Simulation summary

PET-OMat-S (machine-learned potential) gives TaW₃ in No. 65 a cell volume V (8 atoms) of 132.8 Å³.
SevenNet-l3i5 (machine-learned potential) gives Au₃VSe₃S in No. 160 a cell volume V (hexagonal axes, Z = 3) of 726.2 Å³ and a volume per atom of 30.26 Å³.
r²SCAN+D3(BJ)-ATM+SOC gives Be₅SSe₄ in No. 160 a cell volume V (hexagonal axes) of 492.7 Å³ and a number of formula units Z of 3.
MACE-MPA-0 (machine-learned potential) predicts that Nb₂VRe in No. 10 has a cell volume V (4 atoms) of 64.53 Å³.
PBEsol+D3 gives CsGeAs in No. 156 a cell volume V of 88.40 Å³ and a number of atoms in the cell of 3.
DFT (PBEsol) predicts that CrNbN₂ in No. 74 has a cell volume V of 306.4 Å³, a number of formula units Z of 8 and a volume per atom of 9.575 Å³.
r2SCAN meta-GGA gives SrZnSn₃ in No. 107 a cell volume V (10 atoms) of 277.5 Å³ and a volume per atom of 27.75 Å³.
r2SCAN meta-GGA gives Sc3Cu5 in P-62m a cell volume V (8 atoms) of 128.4 Å³ and a volume per atom of 16.05 Å³.
r2SCAN meta-GGA gives KMn₂P₂ in No. 139 a cell volume V (10 atoms) of 208.7 Å³.
r²SCAN+rVV10 predicts that MgZnAs₂ in No. 14 has a cell volume V of 328.2 Å³ and a number of formula units Z of 4.
SevenNet-l3i5 (machine-learned potential) gives KLaRu₂O₆ in No. 123 a cell volume V (10 atoms) of 126.6 Å³.
r2SCAN meta-GGA predicts that LaY₂Ag₆ in No. 191 has a cell volume V of 205.6 Å³ and a number of atoms in the cell of 9.
r2SCAN meta-GGA gives KCuHfS3 in Cmcm a cell volume V of 511.9 Å³ and a number of formula units Z of 4.
DFT (PBE) gives RuNiSi in No. 216 a cell volume V of 168.0 Å³ and a number of atoms in the cell of 12.
SevenNet-l3i5 (machine-learned potential) predicts that Sr₂ZrHfO₆ in No. 87 has a cell volume V of 283.1 Å³, a number of formula units Z of 2 and a volume per atom of 14.15 Å³.
r2SCAN meta-GGA gives Mn₁₃Ge₂ in No. 2 a cell volume V of 222.0 Å³ and a number of formula units Z of 1.
DFT (PBEsol) predicts that hexagonal Ag2O in P-3m1 has a cell volume V (3 atoms) of 41.02 Å³.
PET-MAD-S 1.6 (machine-learned potential) predicts that CdCuTiSe4 in I-4 has a cell volume V of 359.4 Å³, a number of formula units Z of 2 and a volume per atom of 25.67 Å³.
PET-OMat-S+D3(BJ) (machine-learned potential) gives Ge₃Si in No. 156 a cell volume V of 88.64 Å³ and a number of formula units Z of 1.
r²SCAN+U+rVV10 gives Bi17W3O34 in P1 a cell volume V (54 atoms) of 850.5 Å³ and a volume per atom of 15.75 Å³.
PET-OMAD-S (machine-learned potential) gives In₃PAs₂ in No. 156 a cell volume V of 327.3 Å³, a number of formula units Z of 2 and a volume per atom of 27.28 Å³.
r2SCAN meta-GGA predicts that Hf₂Zr₂TiS₁₀ in No. 160 has a cell volume V (hexagonal axes) of 845.7 Å³ and a number of formula units Z of 3.
r2SCAN meta-GGA gives ScTc₂ in No. 194 a cell volume V (Z = 8) of 402.7 Å³ and a volume per atom of 16.78 Å³.
r2SCAN meta-GGA predicts that Sc₃TiNi₄ in No. 123 has a cell volume V of 120.4 Å³ and a number of formula units Z of 1.
EAM (force field) gives Ta5Ag in C2/m (remark: doubtful: it relaxed to a cell whose proportions differ from the given one's by over 8%) a cell volume V (12 atoms) of 217.9 Å³ and a volume per atom of 18.16 Å³.
PBE0-1/3 predicts that Mg₃CdSe₄ in No. 115 has a cell volume V (8 atoms) of 214.4 Å³.
DFT (PBEsol) gives TiTaNiAu in No. 99 a cell volume V (4 atoms) of 60.57 Å³ and a volume per atom of 15.14 Å³.
WC predicts that NiO in P42/mmc has a cell volume V of 38.29 Å³ and a number of formula units Z of 2.
rMS-RPBEl predicts that Nb₃Si₂ in No. 127 has a cell volume V of 158.5 Å³ and a number of atoms in the cell of 10.
r2SCAN meta-GGA gives InGa₃P₄ in No. 25 a cell volume V of 172.3 Å³, a number of atoms in the cell of 8 and a volume per atom of 21.53 Å³.
r²SCAN+U+rVV10 gives Cs3Tl3VBr8 in R-3m a cell volume V (hexagonal axes, Z = 3) of 1863 Å³.
PET-OMat-S (machine-learned potential) gives AgRh₃Pt₅ in No. 42 a cell volume V of 549.8 Å³ and a number of atoms in the cell of 36.